tetragonal NiAuSn (I4/mmm), -0.75% axial strain in the [100] direction by SCAN+rVV10 → electronic density of states near the Fermi level (within about 0.2 eV) 0.657 states/eV per atom
tetragonal Ba2Ag (I4/mmm), (101) slab, 11.7 Å thick film by N12 → electronic density of states near the Fermi level (within about 0.2 eV) 1.155 states/eV per atom
tetragonal EuCu2Si2 (I4/mmm), pressure: 4 GPa by PBEsol → electronic density of states near the Fermi level (within about 0.2 eV) 1.292 states/eV per atom, DOS spin polarization near EF 76.21 %, maximum local spin moment 6.377 μB
TaNbMo3 (R3m) by LDA (VWN) → electronic density of states near the Fermi level (within about 0.2 eV) 0.543 states/eV per atom
Tl2Se (P-3m1) by r²SCAN+rVV10 → electronic density of states near the Fermi level (within about 0.2 eV) 0.044 states/eV per atom
BaPdGa (P213), (110) surface, 9.6 Å film by r2SCAN → electronic density of states near the Fermi level (within about 0.2 eV) 0.634 states/eV per atom
Y3Ru2Ni (P4/mmm) by optB88-vdW (remark: doubtful) → electronic density of states near the Fermi level (within about 0.2 eV) 0.439 states/eV per atom
hexagonal YCu3B2 (P6/mmm) by r²SCAN+rVV10 → electronic density of states near the Fermi level (within about 0.2 eV) 0.464 states/eV per atom
hexagonal TiAl2 (P6/mmm) by HSE06 → electronic density of states near the Fermi level (within about 0.2 eV) 0.615 states/eV per atom, average Fermi velocity 3.979 10⁵ m/s
tetragonal Pb2Cd3SeTe4 (I4mm) by SOGGA11 → electronic density of states near the Fermi level (within about 0.2 eV) 0.153 states/eV per atom
rhombohedral Sn3Si4C3 (R3m) by SCAN+rVV10 (remark: doubtful) → electronic density of states near the Fermi level (within about 0.2 eV) 0.138 states/eV per atom
monoclinic GaB4AsSb4 (Cm), -3.6% isotropic strain within the (001) plane by r2SCAN → electronic density of states near the Fermi level (within about 0.2 eV) 0.084 states/eV per atom, average in-plane stress (tensile positive) -7.571 GPa
ScZrRuIr (F-43m) by HSE06 → electronic density of states near the Fermi level (within about 0.2 eV) 0.155 states/eV per atom, shear modulus (VRH average) 102.9 GPa, VRH Young's modulus 262.0 GPa, elastic stiffness c11 354.2 GPa, elastic stiffness c12 110.8 GPa, elastic stiffness c44 92.02 GPa
orthorhombic PtIr3 (Cmmm) by r²SCAN+D3(BJ)-ATM+SOC → electronic density of states near the Fermi level (within about 0.2 eV) 1.122 states/eV per atom, average Fermi velocity 4.441 10⁵ m/s
tetragonal Ba5In (P4/mmm), -2.4% isotropic strain within the (100) plane by PBEsol → electronic density of states near the Fermi level (within about 0.2 eV) 1.506 states/eV per atom, strain energy 4.681 meV/atom, average in-plane stress (tensile positive) -0.607 GPa
cubic VNi5 (F-43m), at the lattice parameters of ZrNi5 by rMS-RPBEl → electronic density of states near the Fermi level (within about 0.2 eV) 0.918 states/eV per atom